DFT results

## hBN with C on B(0,-1) B(0,0) N(0,-1) N(0,1) at (+1, +1)% strain
ΔSCF with r2SCAN results
T1 energy above the ground state: 1.08 eV